Task: estimate the BEEF-vdW result for TiSe2Br2 (space group C2/m).
Answer: unit cell volume 567.9 Å³ and number of formula units Z 4

Task: estimate the r2SCAN+U result for Sc₂MoO₆ (space group P321, No. 150).
Answer: volume of the conventional unit cell (Z = 3) 314.0 Å³

Task: estimate the r²SCAN result for ScOF (space group Fddd, No. 70).
Answer: cell volume (Z = 16) 556.8 Å³

Q: What does PBEsol give for double perovskite Ba₂FeMoO₆ (space group Fm3̄m, No. 225)?
A: The unit cell volume (Z = 4) is 518.8 Å³.

Task: estimate the BEEF-vdW result for SbNO (space group Cc, No. 9).
Answer: cell volume (Z = 4) 250.1 Å³

Task: estimate the r²SCAN result for AgAuIn (space group I4mm, No. 107).
Answer: volume of the unit cell 115.6 Å³ and number of atoms in the cell 6

Task: estimate the r2SCAN+rVV10 result for RbBiTe₂ (space group R3̄m, No. 166).
Answer: volume of the unit cell (hexagonal axes) 459.0 Å³, number of atoms in the cell 12 and volume per atom 38.25 Å³

Task: estimate the SOGGA result for Sc₂RuPt (space group P4/mmm, No. 123).
Answer: volume of the conventional unit cell (Z = 1) 65.50 Å³

Q: What does r²SCAN give for ordered TaW₄.₅Mo₀.₅ (space group P3̄m1, No. 164)?
A: The conventional cell volume (12 atoms) is 193.8 Å³.

Task: estimate the LDA result for γ-Fe (remark: not the ground state; doubtful).
Answer: volume of the unit cell (4 atoms) 38.49 Å³ and volume per atom 9.622 Å³

Q: What does EAM (force field) give for CoW (space group Pm3̄m, No. 221) (remark: not the ground state)?
A: The volume of the conventional unit cell (2 atoms) is 27.52 Å³ and the volume per atom is 13.76 Å³.

Task: estimate the PBE result for TaNb₃Sb₄ (space group Pmm2, No. 25).
Answer: unit-cell volume 174.6 Å³ and number of formula units Z 1

Q: What does r²SCAN give for SrAu5 (space group P6/mmm) (remark: doubtful: the k-mesh, or the interpolation on it, may be too coarse)?
A: The unit-cell volume (6 atoms) is 127.8 Å³.

Task: estimate the r2SCAN+rVV10 result for HgNiSe₂ (space group P1, No. 1).
Answer: cell volume V (Z = 20) 1674 Å³ and volume per atom 20.93 Å³

Q: What does PBEsol give for Mg₂STe (space group Pmc2₁, No. 26)?
A: The unit cell volume is 219.4 Å³, the number of formula units Z is 2 and the volume per atom is 27.43 Å³.

Task: estimate the r²SCAN result for corundum-type Mg4Ta2O9 (space group P-3c1).
Answer: unit cell volume 322.3 Å³, number of atoms in the cell 30 and volume per atom 10.74 Å³

Task: estimate the PBEsol result for GaTaO₄ (space group Imm2, No. 44).
Answer: unit cell volume (Z = 8) 524.0 Å³ and volume per atom 10.92 Å³

Q: What does r²SCAN give for Ag₂In₂Se₃S (space group Pm, No. 6)?
A: The volume of the unit cell is 220.0 Å³ and the number of formula units Z is 1.

Q: What does r²SCAN give for inverse spinel Mg₂SnO₄ (space group Imma, No. 74)?
A: The unit cell volume (28 atoms) is 323.1 Å³ and the volume per atom is 11.54 Å³.

Task: estimate the SevenNet-l3i5 (machine-learned potential) result for KLaTi2O6 (space group I-42m).
Answer: cell volume V (Z = 2) 243.0 Å³

Q: What does r2SCAN+rVV10 give for ErAsSe (space group Pnma, No. 62)?
A: The unit cell volume (12 atoms) is 257.2 Å³.

Q: What does MS-PBEl give for WSi2C3 (space group P63mc)?
A: The cell volume V (Z = 2) is 135.0 Å³ and the volume per atom is 11.25 Å³.

Task: estimate the PBEsol result for Ca3SeC3 (space group Cmmm).
Answer: cell volume 288.4 Å³ and number of formula units Z 2

Task: estimate the PBE result for PrDy₂CrS₆ (space group Cmc2₁, No. 36).
Answer: unit-cell volume 949.2 Å³ and number of atoms in the cell 40

Q: What does r²SCAN give for CaCoGa (space group P4/nmm, No. 129)?
A: The volume of the unit cell (Z = 2) is 120.8 Å³.

Task: estimate the PET-MAD-S 1.6 (machine-learned potential) result for ScIn₂S₄Br (space group C2/m, No. 12).
Answer: conventional cell volume (Z = 2) 365.5 Å³

Task: estimate the r2SCAN+D3(BJ) result for Ga7AlS8 (space group P3m1).
Answer: unit-cell volume (16 atoms) 344.8 Å³

Task: estimate the r²SCAN result for Ti₆Ga₃N₂ (space group P6₃/mcm, No. 193).
Answer: volume of the unit cell (Z = 2) 313.9 Å³

Q: What does HSE06+D3 give for NaLiCO₃ (space group P6₃/m, No. 176)?
A: The unit-cell volume (12 atoms) is 126.0 Å³.

Q: What does LDA give for LaCu₂ (space group P6/mmm, No. 191)?
A: The volume of the unit cell (Z = 1) is 58.45 Å³.

Task: estimate the PBE result for ordered Cd₀.₅Zn₀.₅Se₀.₅Te₀.₅ (space group P3m1, No. 156).
Answer: unit cell volume (4 atoms) 118.7 Å³

Q: What does PBEsol give for ZrSiC₂ (space group P6₃mc, No. 186)?
A: The unit cell volume (8 atoms) is 105.3 Å³.